Calculated properties

Crystal, Symmetry, Theory, Result
C8 Nb1 Si7, #156, AM05, theoretical band gap 0.00 eV
sodium lutetium oxide (NaLuO2), #12, DFT (PBEsol), volume 12.7 Å³ per atom